DFT results

LaTi2Ge4 [I4/mmm, #139] was studied in SOGGA, where its cell volume V (14 atoms) equals 250.5 Å³. CdZn4S4Se [R3m, #160] was studied in PET-OMat-S (machine-learned potential), where its cell volume V (hexagonal axes) equals 658.3 Å³, its number of atoms in the cell equals 30 and its volume per atom equals 21.94 Å³. LaZr2Ir2 [I4/mmm, #139] was studied in TM, where its cell volume V (10 atoms) equals 224.8 Å³. Within GFN1-xTB (tight binding), In3Al2As5 [R3m, #160] is found to have a cell volume V (hexagonal axes) of 747.2 Å³, a number of formula units Z of 3 and a volume per atom of 24.91 Å³. Within MACE-MPA-0 (machine-learned potential), Zr2TaCN [C2, #5] is found to have a cell volume V of 281.5 Å³ and a number of atoms in the cell of 20. Within r2SCAN, Hf2Mn2CoGa [C2/m, #12] is found to have a cell volume V (Z = 2) of 182.8 Å³. YInSc4Ga2N8 [C222] was studied in PBE, where its cell volume V equals 377.6 Å³ and its number of atoms in the cell equals 32. Al2InGa3As6 [P31m, #157] was studied in PBEsol, where its cell volume V equals 282.5 Å³ and its number of formula units Z equals 1. Sr2ZnSb2 [Cmc2_1, #36] was studied in r2SCAN, where its cell volume V (20 atoms) equals 648.5 Å³ and its volume per atom equals 32.43 Å³. Within r2SCAN, Ca3SrNb2O9 [P-3m1, #164] is found to have a cell volume V of 225.4 Å³ and a number of formula units Z of 1. titanium monotelluride (TiTe) [P-6m2, #187] was studied in MACE-MPA-0 (machine-learned potential), where its cell volume V equals 42.10 Å³ and its number of formula units Z equals 1. TiMoCo2Si2 [Pmc2_1, #26] was studied in PET-OMat-S (machine-learned potential), where its cell volume V equals 153.1 Å³, its number of atoms in the cell equals 12 and its volume per atom equals 12.76 Å³. Within PET-MAD-S 1.6 (machine-learned potential), HfAgGe2 [P4/nmm, #129] is found to have a cell volume V (8 atoms) of 140.8 Å³ and a volume per atom of 17.60 Å³. RbF·2H2O [Ama2, #40] was studied in r²SCAN+rVV10, where its cell volume V equals 349.8 Å³ and its number of atoms in the cell equals 32. Zn3SeC3 [P-6m2, #187] was studied in SevenNet-l3i5 (machine-learned potential), where its cell volume V (Z = 1) equals 93.63 Å³ and its volume per atom equals 13.38 Å³. Heusler FeCo2Ge [Fm-3m] was studied in MACE-MPA-0 (machine-learned potential), where its cell volume V (Z = 4) equals 188.5 Å³.